First-principles data

Within DFT (r2SCAN), Ag4InGa4 in P42/nmc is found to have a mean Bader atomic volume of silver of 19.8 Å³, a mean Bader atomic volume of indium of 22.8 Å³ and a mean Bader atomic volume of gallium of 16.6 Å³.